Sc₅Co₄Pb in P4/mmm by r²SCAN (remark: doubtful) -> volume of the conventional unit cell 174.2 Å³, number of formula units Z 1
LaAuTe₂ in Pnnm by HSE06 -> cell volume 279.9 Å³, number of formula units Z 2
Pt6Zn3Ga in P21/m by r²SCAN -> cell volume V (20 atoms) 291.8 Å³
Zn₃Bi₂S₂Cl₈ in C2/m by PET-OMAD-S+D3(BJ) (machine-learned potential) -> unit cell volume 671.9 Å³, number of atoms in the cell 30
MgS in F-43m by r²SCAN -> cell volume V 181.6 Å³, number of formula units Z 4
CoFe in Cmmm by SevenNet-l3i5 (machine-learned potential) -> volume of the unit cell (Z = 2) 45.60 Å³
Fe₂OsO₆ in P3̄1m by r2SCAN+U -> volume of the unit cell (Z = 1) 91.62 Å³
MnZrO₃ in R3c by r2SCANh -> unit cell volume (hexagonal axes, 30 atoms) 362.4 Å³